Sr2RhC2 in P-3m1 by r²SCAN → calculated density 4.79 g/cm^3, atomization energy per atom 5.14 eV per atom, N(EF) 0.55 per eV per atom
tetragonal Ba₂Nb₅O₅N₄ in P4/mmm, no. 123 by r²SCAN → calculated density 6.67 g/cm^3, atomization energy per atom 6.35 eV per atom, N(EF) 0.254 per eV per atom
orthorhombic Ca₂Pb in Pnma, no. 62 by GGA-PBE → calculated density 4.80 g/cm^3, E_compound − E_competing phases -78 meV per atom, atomization energy per atom 2.81 eV per atom, N(EF) 0.04 per eV per atom
tetragonal K₂MgCl₄ in I4/mmm, no. 139 by r2SCAN+rVV10 → calculated density 2.18 g/cm^3, E_compound − E_competing phases 14 meV per atom, atomization energy per atom 3.55 eV per atom
monoclinic Cs₄Cr₆S₇ in Pm, no. 6 by r2SCAN+rVV10 → calculated density 3.96 g/cm^3, E_compound − E_competing phases 31 meV per atom, atomization energy per atom 3.80 eV per atom
monoclinic Li₃Cu₂Be in C2/m, no. 12 by r²SCAN → calculated density 3.26 g/cm^3, atomization energy per atom 2.68 eV per atom, N(EF) 0.328 per eV per atom
Rb2SrSbI in P4/nmm by optB86b-vdW → calculated density 3.58 g/cm^3, E_compound − E_competing phases 58 meV per atom
Zr3Ni4Ge2Te2 in I-42m by r²SCAN → calculated density 7.24 g/cm^3, atomization energy per atom 5.04 eV per atom
monoclinic Y₃Rh₂B₁₄ in P2/m, no. 10 by r²SCAN → calculated density 5.42 g/cm^3, E_compound − E_competing phases 61 meV per atom, atomization energy per atom 6.34 eV per atom, N(EF) 0.17 per eV per atom
monoclinic Ca₂CrSbO₆ in P2₁/m, no. 11 by r2SCAN+U → calculated density 5.05 g/cm^3, E_compound − E_competing phases 29 meV per atom
rhombohedral Ir₄SbTe₇ in R3, no. 146 by vdW-DF-cx → calculated density 10.97 g/cm^3, E_compound − E_competing phases 39 meV per atom, N(EF) 0.71 per eV per atom
rhombohedral H₃₀Si₁₄C₆O₂₅ in R3̄, no. 148 by r²SCAN → calculated density 1.29 g/cm^3, E_compound − E_competing phases 15 meV per atom, atomization energy per atom 4.96 eV per atom
KIO4 in I41/a by r²SCAN → calculated density 3.71 g/cm^3, E_compound − E_competing phases 68 meV per atom [experiment: density = 3.618 g/cm³ (tetragonal, H0_4)]
orthorhombic Cs₂Na(BF₄)F₂ in Amm2, no. 38 by r²SCAN → calculated density 3.97 g/cm^3, E_compound − E_competing phases 20 meV per atom, atomization energy per atom 4.49 eV per atom
tetragonal Rb₄Sn₉ in I4mm, no. 107 by GGA-PBE → calculated density 4.16 g/cm^3, E_compound − E_competing phases -50 meV per atom, atomization energy per atom 2.66 eV per atom
trigonal Ta₃VC₂ in P3m1, no. 156 by GGA-PBEsol → calculated density 13.24 g/cm^3, mean distance to the closest neighbouring atom 2.130 angstrom, lattice constant a 3.052 angstrom, lattice parameter c 9.607 angstrom, average V-site bond length (3 nearest neighbors) 2.058 angstrom
LiBS2 in I-42d by r2SCAN+rVV10 → calculated density 2.33 g/cm^3, atomization energy per atom 4.45 eV per atom
rhombohedral Sm₂CuCoO₆ in R3̄, no. 148 by r²SCAN → calculated density 7.97 g/cm^3, E_compound − E_competing phases 11 meV per atom
TiVF8 in P4/mmm by r2SCAN+U → calculated density 3.38 g/cm^3
cubic Laves phase LaAl2 in Fd-3m by BEEF-vdW → calculated density 4.76 g/cm^3, N(EF) 0.68 per eV per atom [experiment: density = 4.74 g/cm³ (X-ray density)]
Ba2SrInO in P4/mmm by r2SCAN+rVV10 → calculated density 5.26 g/cm^3, E_compound − E_competing phases 37 meV per atom, atomization energy per atom 3.82 eV per atom, N(EF) 0.72 per eV per atom
cubic CoNiGa₂ in Fm3̄m, no. 225, no spin by r²SCAN → calculated density 9.09 g/cm^3, atomization energy per atom 3.99 eV per atom, N(EF) 0.88 per eV per atom
hexagonal Hf₂SbTe in P6̄m2, no. 187 by rev-vdW-DF2 → calculated density 10.67 g/cm^3, E_compound − E_competing phases 77 meV per atom, N(EF) 0.81 per eV per atom
rhombohedral La₃Mn₂Fe₃O₁₂ in R3, no. 146 by r²SCAN → calculated density 6.39 g/cm^3, E_compound − E_competing phases 55 meV per atom, atomization energy per atom 5.89 eV per atom
trigonal Tl₂ZrF₆ in P3̄m1, no. 164 by r²SCAN → calculated density 6.54 g/cm^3, E_compound − E_competing phases 18 meV per atom, atomization energy per atom 4.81 eV per atom
TiTa2NbGe4 in I-4m2 by r²SCAN → calculated density 9.268 g/cm^3, mean distance to the closest neighbouring atom 2.597 angstrom, lattice constant a 5.218 angstrom, lattice parameter c 10.44 angstrom, average Ge-site bond length (6 nearest neighbors) 2.609 angstrom
Mg2Pb in Fm-3m by r²SCAN → calculated density 5.34 g/cm^3, E_compound − E_competing phases -50 meV per atom, atomization energy per atom 2.25 eV per atom [experiment: density = 5.1 g/cm³ (antifluorite)]
cubic Th₇Se₈ in Fm3̄m, no. 225 by r2SCAN+rVV10 → calculated density 9.21 g/cm^3, E_compound − E_competing phases 21 meV per atom, atomization energy per atom 6.24 eV per atom, N(EF) 0.70 per eV per atom
LiCa3Cu2As3 in Amm2 by r²SCAN → calculated density 4.56 g/cm^3, E_compound − E_competing phases 70 meV per atom, atomization energy per atom 3.66 eV per atom
monoclinic NbOBr₂ in C2/m, no. 12 by r2SCAN+D4 → calculated density 4.83 g/cm^3
orthorhombic TlMgCl₃ in Pnma, no. 62 by r²SCAN → calculated density 4.45 g/cm^3, E_compound − E_competing phases -16 meV per atom, atomization energy per atom 3.33 eV per atom
hexagonal AcAlO₃ in P6₃/mmc, no. 194 by r²SCAN → calculated density 8.50 g/cm^3, E_compound − E_competing phases 44 meV per atom, atomization energy per atom 6.68 eV per atom